Computed values

r2SCAN meta-GGA gives La5Si3O [P6_3/mcm] a CIE L* of 72, an a* of -4, a CIELAB b* (+ yellow, − blue) of -3 and a chroma C* of 5.